DFT results

r2SCAN run on Ba2YPtO6 (Fm-3m) finished: calculated band gap E_g of the nonmetallic spin channel = 2.94 eV